Computed values

Calculations on amorphous Hf63Ta19Y12Si6 oxide with r²SCAN+rVV10 (remark: a learned potential made the glass) yield a vibrational entropy (300 K) of 2.42 k_B per atom and a zero-point vibrational energy (ZPVE) of 70.0 meV/atom.